Compound & Symmetry & Functional & Result & lab value \\
\hline
alpha-MoCuO4 & - & DFT-r2SCAN & distance to the convex hull 10 meV per atom; E_coh 5.12 eV atom⁻¹; mass per unit volume 4.29 g/cc & - \\
CuNbP2O8 & P21/m & DFT-r2SCAN & distance to the convex hull 81 meV per atom; E_coh 5.55 eV atom⁻¹; mass per unit volume 3.84 g/cc & - \\
Cd2LuSbO6 & R3 & DFT-r2SCAN & distance to the convex hull 0.0 meV per atom; E_coh 4.69 eV atom⁻¹; mass per unit volume 7.98 g/cc; spin-orbit-corrected formation energy per atom -2.078 eV atom⁻¹ & - \\
Cs8At3Br4 & C2/m & r²SCAN+rVV10 & distance to the convex hull 72 meV per atom; mass per unit volume 3.90 g/cc; spin-orbit-corrected formation energy per atom -1.627 eV atom⁻¹ & - \\
Al2Si2O9H4 & Cc & r²SCAN+rVV10 & distance to the convex hull 9 meV per atom; E_coh 5.53 eV atom⁻¹; mass per unit volume 2.67 g/cc & density 2.59 g/cm³ (dickite) \\
ScMgCu3Se4 & P-43m & DFT-r2SCAN & distance to the convex hull 96 meV per atom; E_coh 3.92 eV atom⁻¹; mass per unit volume 4.86 g/cc & - \\
NiMgAgF6 & C2/c & r²SCAN+U & distance to the convex hull 45 meV per atom; mass per unit volume 4.57 g/cc & - \\
FeMnFrF6 & Imma & r²SCAN+U & distance to the convex hull 0.0 meV per atom; mass per unit volume 4.93 g/cc; spin-orbit-corrected formation energy per atom -2.889 eV atom⁻¹ & - \\
EuHfS3O12 & R3c & DFT-r2SCAN & distance to the convex hull 18 meV per atom; E_coh 5.18 eV atom⁻¹; mass per unit volume 3.69 g/cc; spin-orbit-corrected formation energy per atom -2.146 eV atom⁻¹ & - \\
VC2O6 & P-1 & r²SCAN+U+rVV10 & distance to the convex hull 68 meV per atom; mass per unit volume 3.13 g/cc & - \\
Ga2PbBr4 & Cmmm & r²SCAN+rVV10 & distance to the convex hull 124 meV per atom; E_coh 2.85 eV atom⁻¹; mass per unit volume 4.74 g/cc; spin-orbit-corrected formation energy per atom -0.647 eV atom⁻¹ & - \\
InBiSr2Te5 & Cmc21 & r²SCAN+rVV10 & distance to the convex hull 13 meV per atom; E_coh 3.49 eV atom⁻¹; mass per unit volume 6.09 g/cc; spin-orbit-corrected formation energy per atom -1.060 eV atom⁻¹ & - \\
HgCs3H5 & I4/mcm & DFT-r2SCAN & distance to the convex hull 0.0 meV per atom; E_coh 1.80 eV atom⁻¹; mass per unit volume 4.50 g/cc; spin-orbit-corrected formation energy per atom -0.242 eV atom⁻¹ & - \\
Y2CeCs3S6 & C2/m & r²SCAN+rVV10 & distance to the convex hull 6 meV per atom; E_coh 4.98 eV atom⁻¹; mass per unit volume 4.25 g/cc & - \\
BaCsF3 & C2/c & DFT-r2SCAN & distance to the convex hull 59 meV per atom; E_coh 4.66 eV atom⁻¹; mass per unit volume 4.39 g/cc & - \\
AlAgSiO4 & R3c & DFT-r2SCAN & distance to the convex hull 68 meV per atom; E_coh 5.69 eV atom⁻¹; mass per unit volume 2.97 g/cc & - \\
Na3AlH6 & P21/c & DFT-r2SCAN & distance to the convex hull 0.0 meV per atom; E_coh 2.35 eV atom⁻¹; mass per unit volume 1.52 g/cc & density 1.45 g/cm³ \\
Rh2Yb3H12 & P-3m1 & DFT-r2SCAN & distance to the convex hull 0.0 meV per atom; E_coh 3.22 eV atom⁻¹; mass per unit volume 7.46 g/cc; spin-orbit-corrected formation energy per atom -0.571 eV atom⁻¹ & - \\
Sb2Te2O7 & C2/m & r²SCAN+rVV10 & distance to the convex hull 124 meV per atom; E_coh 3.97 eV atom⁻¹; mass per unit volume 5.79 g/cc; spin-orbit-corrected formation energy per atom -1.175 eV atom⁻¹ & - \\
Mo14La3O30 & P1 & r²SCAN+U & distance to the convex hull 76 meV per atom; mass per unit volume 6.38 g/cc & - \\
InBaF5 & P21/c & DFT-r2SCAN & distance to the convex hull 21 meV per atom; E_coh 4.69 eV atom⁻¹; mass per unit volume 5.07 g/cc & - \\
RaCo2(PO4)2·H2O & C2 & r²SCAN+U & distance to the convex hull 9 meV per atom; mass per unit volume 4.73 g/cc; spin-orbit-corrected formation energy per atom -2.186 eV atom⁻¹ & - \\
ZrSrF6 & Cmme & DFT-r2SCAN & distance to the convex hull 0.0 meV per atom; E_coh 5.76 eV atom⁻¹; mass per unit volume 4.41 g/cc & - \\
Li7SbAs4 & C2/c & DFT-r2SCAN & distance to the convex hull 0.0 meV per atom; E_coh 2.75 eV atom⁻¹; mass per unit volume 3.36 g/cc; spin-orbit-corrected formation energy per atom -0.663 eV atom⁻¹ & - \\